DFT results

hexagonal CaPtP (P-6m2, No. 187) by GGA-PBEsol -> unit cell volume 58.59 Å³, number of atoms in the cell 3
cubic TiVMoPt (F-43m, No. 216) by GGA-PBEsol -> unit cell volume 231.2 Å³, number of formula units Z 4
monoclinic TiMoReS6 (Cm, No. 8) by r2SCAN+rVV10 -> unit cell volume 325.3 Å³, number of atoms in the cell 18
LuNbO4 (P-4m2) by r²SCAN -> unit cell volume (Z = 1) 67.29 Å³, volume per atom 11.21 Å³